Computed values

| Compound | Space group | System | Theory | Remark | Result |
|---|---|---|---|---|---|
| Ca2AgSi3 | Fmmm | - | DFT (r2SCAN) | - | ħω_max 60 meV |
| Ca3NbO6 | R-3 | - | DFT (r2SCAN) | - | Ca 3d contribution to N(E_F) in states per eV per Ca atom 0.081; Nb 4d contribution to N(E_F) in states per eV per Nb atom 0.014; O 2p contribution to N(E_F) in states per eV per O atom 1.18 |
| ABW-type LiZnPO4·H2O | - | positive charge carriers (holes) | r²SCAN with spin–orbit coupling | The holes are so heavy that they may hop rather than move in bands, which the calculation assumes | thermoelectric power at room temperature and a carrier density of 1e+18 cm⁻³ 766 uV/K; thermoelectric power at room temperature and a carrier density of 1e+19 cm⁻³ 568 uV/K; thermoelectric power at room temperature and a carrier density of 1e+20 cm⁻³ 370 uV/K; thermoelectric power at room temperature and a carrier density of 1e+21 cm⁻³ 172 uV/K |
| KTiCl3 | P1 | - | r²SCAN+U+rVV10 | - | average volume of potassium atoms by Bader partitioning 22.1 Å^3; average volume of titanium atoms by Bader partitioning 11.6 Å^3; average volume of chlorine atoms by Bader partitioning 31.7 Å^3 |
| FeSbS | P21/c | Fe vacancy defect, in the growth regime where the defect forms most readily | r²SCAN with HSE06 band edges | further charges may be stable | formation energy with the Fermi level at midgap 1.64 eV |
| K2MgRuH6 | P-3m1 | - | DFT (r2SCAN) | - | m_e* (DOS) 2.2 m_e; N_C (300 K) 8.2e+19 cm^-3; CB1–CB2 separation 0.41 eV; m_h* 32 m_e; hole density-of-states effective mass 41 m_e; effective density of states at the valence band edge at room temperature 6.5e+21 cm^-3 |
| BaAu9Zn3 | C2/m | - | DFT (r2SCAN) | - | real dielectric function ε_1(633 nm) -17; imaginary part of the dielectric function at 633 nm 16 |
| ordered Ga1.75Al0.25O3 | P-1 | F substitutional on O, most favourable growth environment for this defect, position 2i, (x, y, z) = (0.45, 0.22, 0.44) | r²SCAN with HSE06 band edges | - | defect formation energy at the valence band maximum (q = +1) -2.70 eV; defect formation energy at the valence band maximum (q = 0) 1.65 eV; defect formation energy at the valence band maximum (q = -1) 6.80 eV |
| MgIr5Ga4 | P4/mmm | - | DFT (r2SCAN) | - | unscreened free-electron (Drude) plasma energy 5.06 eV; lowest principal unscreened plasma frequency 4.59 eV; lowest plasmon energy 19.85 eV; solar-weighted absorptance of an optically thick sample 46 %; luminous transmittance T_lum for a 10 nm thin film 29 %; width of the energy range where the principal components of Re ε differ in sign 0.00 eV |
| Ba2BiO4 | I4/mmm | - | DFT (r2SCAN) | metallic, and in good metals electrons carry most of the heat | bulk-to-shear modulus ratio 2.06; v_l 4.78 km s⁻¹; transverse wave speed c_T 2.60 km s⁻¹; average sound speed v_avg 2.90 km s⁻¹; Debye temperature 327 K; minimum lattice contribution to the thermal conductivity 0.80 W/m·K |
| Ca3RuO6 | P21/c | - | DFT (r2SCAN) | - | E_form -2.41 eV per atom |
| CsEuBr3 | Pnma | (100) slab, outermost layer 2 Br, subsurface Cs, from the bulk band edges | r²SCAN+rVV10 | - | valence band maximum below the vacuum level 3.74 eV |
| Y2Sc3Ga4 | P21/c | - | DFT (r2SCAN) | - | E_form -0.72 eV per atom |
| Pnma PtSi(101) on F-43m SiGe(110) | - | - | r²SCAN+rVV10 | this method failed a lab check: work of separation | work per unit area to separate the interface into two free surfaces 2.42 J/m^2 |
| Bi3AsTe6 | R3m | electron carriers | r²SCAN with spin–orbit coupling | The undoped crystal's own electrons and holes change the coefficient by 10 μV/K or more up to 10¹⁹ per cm³ at 300 K, up to 10¹⁹ at 600 K and up to 10²⁰ at 900 K, and the second set's often at heavier doping and lower temperature too. Those values, of which some even have their sign reversed, hang on the gap, and on giving electrons and holes the same relaxation time. r2SCAN usually makes a gap too narrow. HSE06 gives these bands a gap of 0.07 eV | thermoelectric power at room temperature and a carrier density of 1e+18 cm⁻³ 12 uV/K; thermoelectric power at room temperature and a carrier density of 1e+19 cm⁻³ -131 uV/K; thermoelectric power at room temperature and a carrier density of 1e+20 cm⁻³ -63 uV/K |
| CaS | P63/mmc | - | r²SCAN shifted to the HSE06 gap | - | long-wavelength index of refraction 2.11; ion-clamped dielectric constant 4.44; real part of the complex refractive index at 589 nm 2.18; long-wavelength birefringence 0.034; Δn at 589 nm 0.034; Abbe coefficient 21 |